[optB86b-vdW] aluminium antimonide: cell volume (8 atoms) = 237.0 Å³
[r²SCAN] N1 Ta3 [R-3m]: cell volume (hexagonal axes) = 177.6 Å³, number of atoms in the cell = 12, volume per atom = 14.80 Å³